Compound  Symmetry  Functional  Remark  Result
tetragonal CaOs2Si2  No. 139  r²SCAN  -  volume of the conventional unit cell 169.5 Å³; number of atoms in the cell 10
orthorhombic MgSb2S4  No. 62  r²SCAN+rVV10  -  unit-cell volume (Z = 4) 634.8 Å³
monoclinic Na4Co3PaO8  No. 12  r²SCAN+U  -  unit cell volume (Z = 2) 372.5 Å³; volume per atom 11.64 Å³
orthorhombic Fe2Co3Ni3  No. 47  PET-OMat-S (machine-learned potential)  -  volume of the unit cell 87.97 Å³; number of formula units Z 1
SnO2  R32  PBE  -  unit cell volume (hexagonal axes, Z = 9) 723.6 Å³
rhombohedral ordered Al1.5Ga0.5O3  No. 146  LDA  -  conventional cell volume (hexagonal axes, 30 atoms) 258.4 Å³
monoclinic Y2PtSe5  No. 11  r²SCAN+rVV10  -  unit cell volume (Z = 2) 364.0 Å³; volume per atom 22.75 Å³
hexagonal Nb2Ni3Ge  No. 194  r²SCAN  -  cell volume V 159.7 Å³; number of atoms in the cell 12; volume per atom 13.31 Å³
MnNi2Bi  P63/mmc  r²SCAN+rVV10  -  volume of the conventional unit cell 121.4 Å³; number of atoms in the cell 8
tetragonal Sc3ZrCu2  No. 123  r²SCAN  -  volume of the conventional unit cell 115.4 Å³; number of formula units Z 1
TiTa5Pt2  P-4m2  SG4  -  cell volume 133.6 Å³; number of atoms in the cell 8
monoclinic ordered Cd0.5Zn0.5GeO3  No. 15  r²SCAN  -  unit cell volume (40 atoms) 476.4 Å³
orthorhombic PdAg2ZnAl4  No. 38  PBEsol  -  conventional cell volume 249.7 Å³; number of formula units Z 2
hexagonal-diamond Ge  No. 194  Tersoff (force field)  -  cell volume (4 atoms) 90.50 Å³
CuZrF6  P-1  r²SCAN+rVV10  -  volume of the conventional unit cell 105.9 Å³; number of atoms in the cell 8; volume per atom 13.24 Å³
tetragonal WPd3  No. 139  r²SCAN+D3(BJ)-ATM  -  cell volume V (Z = 2) 117.4 Å³
LaSnSbO6  P-31c  TM  -  cell volume (18 atoms) 258.1 Å³
hexagonal NaCdCO3F  No. 187  r²SCAN+D4  -  unit-cell volume (7 atoms) 91.09 Å³
Ru2TaVO8  Imm2  HSE06  -  unit cell volume (Z = 2) 252.1 Å³
Ti4NbN5  C2/m  SevenNet-l3i5 (machine-learned potential)  -  unit cell volume 197.4 Å³; number of atoms in the cell 20; volume per atom 9.868 Å³
M-YTaO4  C2/c  r²SCAN+D3(BJ)-ATM  -  cell volume V (Z = 4) 292.4 Å³
monoclinic TeS2  No. 5  PET-OMAD-S+D3(BJ) (machine-learned potential)  doubtful: this method may have relaxed the cell to another structure than the given one  volume of the conventional unit cell (Z = 2) 133.4 Å³
rhombohedral Sn4Se3Te  No. 166  PBEsol  -  unit cell volume (hexagonal axes) 659.2 Å³; number of formula units Z 3
orthorhombic BaZnAgSnGe  No. 44  r²SCAN  -  cell volume V 243.7 Å³; number of atoms in the cell 10; volume per atom 24.37 Å³